BaPtTe (P63/mmc)
functional: DFT (r2SCAN)
unit-cell volume: 175.3 Å³
number of atoms in the cell: 6

ordered AlAs0.25Sb0.75 (#38)
functional: DFT (r2SCAN)
unit-cell volume (16 atoms): 443.9 Å³